| crystal | space group | case | method | remark | result |
|---|---|---|---|---|---|
| CaBi2O4 | Imma | electrons | r²SCAN+SOC | - | S at carrier concentration 1e+18 cm⁻³ and T = 900 K -708 uV/K; S at carrier concentration 1e+19 cm⁻³ and T = 900 K -512 uV/K; S at carrier concentration 1e+20 cm⁻³ and T = 900 K -316 uV/K; S at carrier concentration 1e+21 cm⁻³ and T = 900 K -131 uV/K |
| KPrS2 | R-3m | holes | r²SCAN+SOC | - | S at carrier concentration 1e+18 cm⁻³ and T = 900 K 770 uV/K; S at carrier concentration 1e+19 cm⁻³ and T = 900 K 572 uV/K; S at carrier concentration 1e+20 cm⁻³ and T = 900 K 379 uV/K; S at carrier concentration 1e+21 cm⁻³ and T = 900 K 212 uV/K |
| rocksalt yttrium(III) phosphide | - | electron carriers | HSE06+SOC | - | S at carrier concentration 1e+18 cm⁻³ and T = 900 K -21 uV/K; S at carrier concentration 1e+19 cm⁻³ and T = 900 K -22 uV/K; S at carrier concentration 1e+20 cm⁻³ and T = 900 K -33 uV/K; S at carrier concentration 1e+21 cm⁻³ and T = 900 K -50 uV/K |
| ZnGa2SeS3 | P1 | positive charge carriers (holes) | HSE06+SOC | - | S at carrier concentration 1e+18 cm⁻³ and T = 900 K 739 uV/K; S at carrier concentration 1e+19 cm⁻³ and T = 900 K 541 uV/K; S at carrier concentration 1e+20 cm⁻³ and T = 900 K 347 uV/K; S at carrier concentration 1e+21 cm⁻³ and T = 900 K 176 uV/K |
| Y3InO6 | R-3 | electrons | r²SCAN+SOC | - | S at carrier concentration 1e+18 cm⁻³ and T = 900 K -541 uV/K; S at carrier concentration 1e+19 cm⁻³ and T = 900 K -344 uV/K; S at carrier concentration 1e+20 cm⁻³ and T = 900 K -161 uV/K |
| HgBeTe2 | I-42d | positive charge carriers (holes) | r²SCAN+SOC | - | S at carrier concentration 1e+18 cm⁻³ and T = 900 K 600 uV/K; S at carrier concentration 1e+19 cm⁻³ and T = 900 K 408 uV/K; S at carrier concentration 1e+20 cm⁻³ and T = 900 K 220 uV/K; S at carrier concentration 1e+21 cm⁻³ and T = 900 K 86 uV/K |
| BaTaF7 | P21/m | holes | r²SCAN+SOC | The holes are so heavy that they may hop rather than move in bands, which the calculation assumes | S at carrier concentration 1e+18 cm⁻³ and T = 900 K 877 uV/K; S at carrier concentration 1e+19 cm⁻³ and T = 900 K 679 uV/K; S at carrier concentration 1e+20 cm⁻³ and T = 900 K 481 uV/K; S at carrier concentration 1e+21 cm⁻³ and T = 900 K 282 uV/K |
| layered antiperovskite Li7O2Br3 | - | electron carriers | HSE06+SOC | - | S at carrier concentration 1e+18 cm⁻³ and T = 900 K -557 uV/K; S at carrier concentration 1e+19 cm⁻³ and T = 900 K -361 uV/K; S at carrier concentration 1e+20 cm⁻³ and T = 900 K -190 uV/K; S at carrier concentration 1e+21 cm⁻³ and T = 900 K -110 uV/K |
| lanthanum copper oxyselenide | P4/nmm | electron carriers | r²SCAN+SOC | - | S at carrier concentration 1e+18 cm⁻³ and T = 900 K -613 uV/K; S at carrier concentration 1e+19 cm⁻³ and T = 900 K -416 uV/K; S at carrier concentration 1e+20 cm⁻³ and T = 900 K -226 uV/K; S at carrier concentration 1e+21 cm⁻³ and T = 900 K -107 uV/K |
| NaTaN2 | R-3m | electron carriers | r²SCAN+SOC | - | S at carrier concentration 1e+18 cm⁻³ and T = 900 K -724 uV/K; S at carrier concentration 1e+19 cm⁻³ and T = 900 K -526 uV/K; S at carrier concentration 1e+20 cm⁻³ and T = 900 K -331 uV/K; S at carrier concentration 1e+21 cm⁻³ and T = 900 K -156 uV/K |
| Bi3NbO7 | P-1 | electrons | r²SCAN+SOC | - | S at carrier concentration 1e+18 cm⁻³ and T = 900 K -754 uV/K; S at carrier concentration 1e+19 cm⁻³ and T = 900 K -555 uV/K; S at carrier concentration 1e+20 cm⁻³ and T = 900 K -356 uV/K; S at carrier concentration 1e+21 cm⁻³ and T = 900 K -154 uV/K |
| GeP7 | P21/c | holes | HSE06+SOC | - | S at carrier concentration 1e+18 cm⁻³ and T = 900 K 572 uV/K; S at carrier concentration 1e+19 cm⁻³ and T = 900 K 393 uV/K; S at carrier concentration 1e+20 cm⁻³ and T = 900 K 204 uV/K; S at carrier concentration 1e+21 cm⁻³ and T = 900 K 60 uV/K |
| BaLaAgTeS2 | Cmcm | holes | HSE06+SOC | - | S at carrier concentration 1e+18 cm⁻³ and T = 900 K 638 uV/K; S at carrier concentration 1e+19 cm⁻³ and T = 900 K 440 uV/K; S at carrier concentration 1e+20 cm⁻³ and T = 900 K 243 uV/K; S at carrier concentration 1e+21 cm⁻³ and T = 900 K 75 uV/K |
| calcite-type magnesium carbonate | - | positive charge carriers (holes) | HSE06+SOC | - | S at carrier concentration 1e+18 cm⁻³ and T = 900 K 905 uV/K; S at carrier concentration 1e+19 cm⁻³ and T = 900 K 707 uV/K; S at carrier concentration 1e+20 cm⁻³ and T = 900 K 508 uV/K; S at carrier concentration 1e+21 cm⁻³ and T = 900 K 309 uV/K |
| Cd2(SO4)(OH)2 | C2/c | electrons | HSE06+SOC | - | S at carrier concentration 1e+18 cm⁻³ and T = 900 K -529 uV/K; S at carrier concentration 1e+19 cm⁻³ and T = 900 K -332 uV/K; S at carrier concentration 1e+20 cm⁻³ and T = 900 K -151 uV/K |
| ordered GeTe0.25Se0.75 | Pmn21 | electron carriers | HSE06+SOC | - | S at carrier concentration 1e+18 cm⁻³ and T = 900 K -209 uV/K; S at carrier concentration 1e+19 cm⁻³ and T = 900 K -440 uV/K; S at carrier concentration 1e+20 cm⁻³ and T = 900 K -265 uV/K; S at carrier concentration 1e+21 cm⁻³ and T = 900 K -128 uV/K |